DFT results

intermetallic Ti3Co2Ir [#123] / r²SCAN / mean Bader basin volume (Ti): 9.6 Å³ / mean Bader basin volume (Co): 16.6 Å³ / mean Bader basin volume (Ir): 21.3 Å³
SrSiTeO6 [P312] / r²SCAN / mean Bader basin volume (Sr): 17.5 Å³ / mean Bader basin volume (Si): 2.6 Å³ / mean Bader basin volume (Te): 8.6 Å³ / mean Bader basin volume (O): 14.5 Å³